Calculated properties

Calculations on Ba<sub>2</sub>InGa<sub>2</sub>Sb<sub>4</sub> (C2/m) with r2SCAN+rVV10 yield an interband ε<sub>2</sub> at 3 eV of 15 and an interband ε<sub>2</sub> at 5 eV of 7.6.
With HSE06 with spin–orbit coupling, we obtain for hole transport in BaZnPF (P4/nmm) an absolute Seebeck coefficient S(T = 600 K) at doping level N = 1e+18 cm⁻³ of 661 uV/K, an absolute Seebeck coefficient S(T = 600 K) at doping level N = 1e+19 cm⁻³ of 463 uV/K, an absolute Seebeck coefficient S(T = 600 K) at doping level N = 1e+20 cm⁻³ of 266 uV/K and an absolute Seebeck coefficient S(T = 600 K) at doping level N = 1e+21 cm⁻³ of 78 uV/K.
Calculations on LaSbO<sub>4</sub> (Cmmm) with PBEsol (remark: without LO-TO splitting) yield a highest optical phonon frequency at Γ of 718 cm-1.
With r2SCAN+rVV10, we obtain for Y<sub>3</sub>Te<sub>2</sub>Se<sub>2</sub> (C2/m) a D<sub>calc</sub> of 5.51 g cm⁻³, an energy relative to competing phases of 6 meV atom⁻¹, a cohesive energy of the solid of 5.28 eV per atom and a N(E<sub>F</sub>) of 0.28 per eV per atom.
Calculations on NaPt<sub>2</sub>Se<sub>3</sub> (P-3m1) with r2SCAN yield an average volume per atom of 23.0 A^3/atom.
With PET-OMAD-S (machine-learned potential), we obtain for a neutral Ti vacancy in Ti2TaNbC4 (Pmmm) (32-atom cell, from the pure elements) an E<sub>form</sub> of 6.64 eV.
Calculations on As<sub>4</sub>Se<sub>3</sub>O<sub>4</sub> (Amm2) with SCAN+rVV10 yield a density of electronic states g(E) within roughly 0.4 eV on either side of the Fermi level of 0.080 states/eV per atom.
With r2SCAN, we obtain for Bi<sub>4</sub>PdO<sub>7</sub> (C2/m) a n(O 2p) per atom summed over filled states of 5.0 and an occupied O 2p band center relative to the valence band maximum of -3.39 eV.
With r2SCAN+rVV10, we obtain for C4H6CdClN2O4P (P-1) a cadmium phonon band centre of 114 cm-1, a carbon phonon band centre of 866 cm-1, a phosphorus phonon band centre of 610 cm-1, an oxygen phonon band centre of 462 cm-1, a nitrogen phonon band centre of 723 cm-1 and a hydrogen phonon band centre of 1668 cm-1.
With r2SCAN, we obtain for Y2ScMg8 (C2/m) a volume-normalized absorption cross section of a small nanosphere in water (400–700 nm) of 18 μm²/μm³ and a volume-normalized absorption cross section of a small nanosphere in water (700–1350 nm) of 4.4 μm²/μm³.
Calculations on Pnma MgB4(100) on R-3 ZnTiO3(0001) with r2SCAN+rVV10 yield a work of separation of 1.29 J/m² and a minimum distance across the interface d<sub>min</sub> of 2.03 angstrom.
Calculations on Si substituting for Al complexed with La substituting for Al (SiAl–LaAl) in α-Al<sub>2</sub>O<sub>3</sub> (R-3c) with HSE06 yield a metastable donor level (+/0) above E<sub>v</sub> of 7.51 eV, a metastable donor ionization energy (+/0) of 0.60 eV, a metastable acceptor ionization energy (0/-) of 6.31 eV, a metastable acceptor level (0/-) below E<sub>c</sub> of 1.80 eV, a metastable double acceptor level (-/2-) above E<sub>v</sub> of 7.62 eV and a metastable double acceptor level (-/2-) below E<sub>c</sub> of 0.49 eV.
Calculations on MgMnPd<sub>2</sub> (P4/mmm) with r2SCAN yield a D<sub>calc</sub> of 7.92 g cm⁻³.
With r2SCAN shifted to the HSE06 gap, we obtain for NaBe<sub>2</sub>F<sub>5</sub> (C2) a n(0) of 1.30, a high-frequency dielectric constant ε<sub>∞</sub> of 1.70, an index of refraction at 589 nm of 1.31, a long-wavelength refractive-index anisotropy of 0.007, a birefringence at 589 nm of 0.007 and an Abbe number of 130.
Calculations on La<sub>2</sub>Ni<sub>3</sub>PtSi<sub>4</sub> (P-4m2) with r2SCAN yield a density of states at the Fermi energy of 0.59 per eV per atom.
Calculations on LuIn(BO<sub>3</sub>)<sub>2</sub> (R-3) with r2SCAN yield a minimum B–O interatomic distance of 1.38 angstrom, a minimum In–O interatomic distance of 2.17 angstrom and a minimum Lu–O interatomic distance of 2.23 angstrom.
Calculations on dilute O substituting for B (OB) in TaNiB<sub>2</sub> (Pnma) with r2SCAN (remark: with a chemical potential of -0.69 eV for the replaced atom) yield a solution energy relative to the elemental solute of 0.88 eV.
With r2SCAN, we obtain for NbPdCu (P-6m2) a Bader volume averaged over Nb sites of 14.0 Å^3, a Bader volume averaged over Pd sites of 17.0 Å^3 and a Bader volume averaged over Cu sites of 13.0 Å^3.
Calculations on a (10-11)-oriented film of AlB<sub>2</sub> (around 10 angstroms thick, outermost aluminum swapped out for titanium) with PBEsol yield a density of electronic states g(E) within roughly 0.2 eV on either side of the Fermi level of 0.413 states/eV per atom.
Calculations on Sn<sub>2</sub>BiTe (I4<sub>1</sub>/amd) with r2SCAN+rVV10 yield an interband ε<sub>2</sub> at 0.5 eV of 78, an interband ε<sub>2</sub> at 0.75 eV of 34, an interband ε<sub>2</sub> at 1 eV of 65, an interband ε<sub>2</sub> at 1.25 eV of 59, an interband ε<sub>2</sub> at 1.5 eV of 49 and an interband ε<sub>2</sub> at 2 eV of 28.
Calculations on BaPd6Ga4 (P-6m2) with r2SCAN yield an average volume per atom of 17.2 A^3/atom.
Calculations on La<sub>2</sub>AuAl (P2<sub>1</sub>/m) with r2SCAN yield a n(La 5d) per atom summed over filled states of 2.2, a mean energy of the filled lanthanum 5d states measured from the Fermi level of -1.58 eV, a n(La 4f) per atom summed over filled states of 0.1, a mean energy of the filled lanthanum 4f states measured from the Fermi level of -1.44 eV, a n(Au 5d) per atom summed over filled states of 9.5 and a mean energy of the filled gold 5d states measured from the Fermi level of -5.17 eV.
With r2SCAN with HSE06 band edges, we obtain for F substituting for S (FS) in SrCuScSe<sub>2</sub>S (Cmcm) (remark: further charges may be stable) a transition level (+/-) above E<sub>v</sub> of 1.56 eV and a transition level (+/-) below E<sub>c</sub> of 0.06 eV.
Calculations on K3V5S10 (P1) with r2SCAN yield a ΔE<sub>hull</sub> of 19 meV atom⁻¹, a cohesive energy of the solid of 4.37 eV per atom and a D<sub>calc</sub> of 2.94 g cm⁻³.
With r2SCAN, we obtain for CuIr<sub>2</sub>O<sub>6</sub> (P4<sub>2</sub>/mnm) a bulk/shear modulus ratio of 2.92, a longitudinal speed of sound of 6.03 km/s, a v<sub>t</sub> of 2.92 km/s, a mean sound speed of 3.29 km/s, a Debye temperature θ<sub>D</sub> of 449 K and a minimal lattice thermal conductivity (k<sub>min</sub>) of 1.4 W/(m·K).
With r2SCAN+U, we obtain for NaMnMoF<sub>6</sub> (P-31c) a hole effective density of states (Nv) at room temperature of 2e+21 per cm³ and an E(VB) − E(VB−1) in the spin channel of the valence-band maximum of 0.00 eV.
Calculations on vanadium substituting for Ge in Ag<sub>2</sub>GeS<sub>3</sub> (Cmc2<sub>1</sub>) with r2SCAN with HSE06 band edges yield an unpaired-electron count n<sub>unp</sub> at a net charge of +1 of 0.00, an unpaired-electron count n<sub>unp</sub> at a net charge of 0 of 1 and an unpaired-electron count n<sub>unp</sub> at a net charge of -1 of 2.
Calculations on holes in TeSe3O (P1) with HSE06 with spin–orbit coupling yield a largest ratio of power factor to scattering time at room temperature of 5.4 ×10¹⁰ W/(m K² s), a largest ratio of power factor to scattering time at 600 K of 15 ×10¹⁰ W/(m K² s) and a largest ratio of power factor to scattering time at 900 K of 23 ×10¹⁰ W/(m K² s).
With r2SCAN, we obtain for Cu<sub>8</sub>GeSe<sub>6</sub> (Cc) a Bader volume averaged over Cu sites of 13.9 Å^3, a Bader volume averaged over Ge sites of 14.9 Å^3 and a Bader volume averaged over Se sites of 25.0 Å^3.
Calculations on Mg<sub>2</sub>GeS<sub>4</sub> (Fd-3m) with r2SCAN yield an arithmetic mean of the Voigt and Reuss shear moduli of 41.81 GPa, an aggregate Young's modulus Y (VRH) of 106.5 GPa, an elastic stiffness c11 of 119.7 GPa, an elastic stiffness c12 of 57.56 GPa and an elastic stiffness c44 of 51.01 GPa.
With r2SCAN, we obtain for Y<sub>3</sub>Np<sub>2</sub>O<sub>10</sub> (C2/m) a minimum Np–O interatomic distance of 2.13 angstrom and a minimum Y–O interatomic distance of 2.29 angstrom.
With r2SCAN+rVV10, we obtain for Co<sub>2</sub>PtNb<sub>4</sub>Se<sub>12</sub> (C2/m) a nearest atom-pair distance across the interlayer gap of 3.47 angstrom.